Computed values

DFT-r2SCAN gives orthorhombic ScNbPd₂Sn₂ [Pmn2₁] an average Bader volume of Sc of 11.7 Å3, an average Bader volume of Nb of 16.4 Å3, an average Bader volume of Pd of 23.0 Å3 and an average Bader volume of Sn of 24.8 Å3.

DFT-r2SCAN gives monoclinic Sc₃CO₂ [C2/m] a bulk modulus of 181 GPa.

r2SCAN+U gives VP4O12 [C2/m] an average Bader volume of V of 6.8 Å3, an average Bader volume of P of 3.0 Å3 and an average Bader volume of O of 16.6 Å3.

r2SCAN+rVV10 predicts that tetragonal BaScTe₂F [P4/mmm] has a shortest Sc–F bond length of 2.09 angstrom, a shortest Sc–Te bond length of 2.89 angstrom and a shortest Ba–Te bond length of 3.57 angstrom.

PET-OMAD-S (machine-learned potential) gives orthorhombic InGaPAs [Pmm2] ((001) in-plane biaxial strain of -1.6%) an average volume per atom of 23.6 Å³/atom.

r2SCAN+rVV10 predicts that hexagonal Ba₂TeS [P6₃/mmc] has a lattice vibrational free energy at 50 K of 18 meV/atom, a lattice vibrational free energy at 100 K of 11 meV/atom, a lattice vibrational free energy at 200 K of -18 meV/atom, a lattice vibrational free energy at 298 K of -59 meV/atom, a lattice vibrational free energy at 600 K of -229 meV/atom and a lattice vibrational free energy at 1000 K of -515 meV/atom.

DD-RSH-CAM predicts that K at the Ba position (K_Ba) in monoclinic BaGa₂Ge₂O₈ [P2₁/c] (remark: further charges may be stable) has a charge-state transition level (-1/0) referenced to the VBM of 2.80 eV and a charge-state transition level (-1/0) under the CBM of 5.01 eV.

DD-r2SCANH predicts that monoclinic Sc₂AlGaN₄ [C2/m] ((001) in-plane biaxial strain of -1.2%) has a theoretical VBM–CBM gap of 2.45 eV.